Calculated properties

rhombohedral Ba4Ta2WO12 in R3m
functional: r2SCAN meta-GGA
energy offset between the first and second valence bands: 0.00 eV